HSE06 run on Cs₂F₆InNa double perovskite finished: unit-cell volume = 723.4 Å³, number of formula units Z = 4
MACE-MPA-0 (machine-learned potential) run on alpha-bismuth sesquioxide finished: volume of the conventional unit cell (20 atoms) = 344.7 Å³
PET-MAD-S 1.6 (machine-learned potential) run on BaMgZnGa2 in I-4m2 finished: unit-cell volume (Z = 2) = 236.4 Å³
GFN1-xTB (tight binding) run on AlGa₂P₃ in #119 finished: unit-cell volume (Z = 2) = 265.3 Å³
CHGNet 0.3.0+D3(BJ) (machine-learned potential) run on HfS₄Ti in #10 finished: unit cell volume = 119.1 Å³, number of formula units Z = 1, volume per atom = 19.85 Å³
r2SCAN+rVV10 run on Ba₂ISb in #225 finished: volume of the conventional unit cell = 611.5 Å³, number of atoms in the cell = 16, volume per atom = 38.22 Å³
Stillinger-Weber (force field) run on CdHgSTe in #156 finished: volume of the conventional unit cell = 116.5 Å³, number of atoms in the cell = 4
r2SCAN+rVV10 run on Au₄Bi₂S in #11 finished: cell volume = 308.1 Å³, number of atoms in the cell = 14